First-principles data

La2Ni4CuB4 (C2/m)
functional: DFT-r2SCAN
magnetic moment: 0.00 μB per formula unit

Be2(SO4)F2 (I-42d)
functional: DFT-PBE
magnetic moment: 0.00 μB per formula unit

hexagonal gallium(III) sulfide
functional: DFT-r2SCAN
magnetic moment: 0.00 μB per formula unit

orthorhombic NbMoCo$_{3}$Al$_{3}$ (No. 25)
functional: DFT-PBEsol
remark: another spin order may be lower
magnetic moment: 1.79 μB per formula unit

NbRuCoAg (Pmmm)
functional: DFT-PBEsol
remark: another spin order may be lower
magnetic moment: 0.74 μB per formula unit

triclinic Cr$_{3}$Ti$_{4}$(PO$_{4}$)$_{6}$ (No. 2)
functional: r2SCAN+U
magnetic moment: 0.00 μB per formula unit

orthorhombic Mn$_{3}$Ir$_{4}$Ga (No. 47)
functional: DFT-PBEsol
remark: doubtful; other calculations of this phase find no net moment
magnetic moment: 3.35 μB per formula unit

Na2MnGe2Se6 (I4/mcm)
functional: B3LYP
remark: in its own antiferromagnetic order
magnetic moment: 0.00 μB per formula unit

trigonal Ca$_{2}$H$_{2}$O (No. 164)
functional: HSE06+D3
magnetic moment: 0.00 μB per formula unit

cubic MnCo$_{3}$ (No. 221)
functional: OFR2
magnetic moment: 5.6 μB per formula unit

L10 FePt (P4/mmm)
functional: r2SCAN+SOC
magnetic moment: 3.52 μB per formula unit

tetragonal MnCo$_{3}$Ga$_{4}$ (No. 123)
functional: rMS-RPBEl
magnetic moment: 2.58 μB per formula unit

cubic vanadium disulfide (VS$_{2}$) (No. 205)
functional: r2SCAN+rVV10
remark: another spin order may be lower
magnetic moment: 3.0 μB per formula unit

ZnBeGe2N4 (I-4)
functional: r2SCAN+rVV10
magnetic moment: 0.00 μB per formula unit

Li5Ti3O8 (R-3m)
functional: DFT-r2SCAN
remark: the magnetic order is undecided
magnetic moment: 0.00 μB per formula unit

ZnInGaSnN4 (I-4)
functional: DFT-r2SCAN
magnetic moment: 0.00 μB per formula unit

monoclinic BiCu$_{16}$Hg$_{8}$Si$_{7}$Te$_{31}$I (No. 8)
functional: HSEsol
magnetic moment: 0.00 μB per formula unit

cubic ErInCu$_{4}$ (No. 216)
functional: WC
remark: another spin order may be lower
magnetic moment: 2.64 μB per formula unit

Ni15Zn4Ge (P4/mmm)
functional: DFT-r2SCAN
magnetic moment: 6.37 μB per formula unit

trigonal GeFe$_{4}$O$_{7}$ (No. 143)
functional: PBE+U
remark: another spin order may be lower
magnetic moment: 1.00 μB per formula unit

hexagonal Be$_{2}$HfN$_{2}$ (No. 194)
functional: DFT-r2SCAN
magnetic moment: 0.00 μB per formula unit

trigonal K$_{2}$PdC$_{2}$ (No. 164)
functional: DFT-r2SCAN
magnetic moment: 0.00 μB per formula unit

monoclinic LiLaSi$_{2}$O$_{6}$ (No. 15)
functional: DFT-r2SCAN
magnetic moment: 0.00 μB per formula unit

TaNbCo4 (P-6m2)
functional: HSE12s
remark: another spin order may be lower
magnetic moment: 9.64 μB per formula unit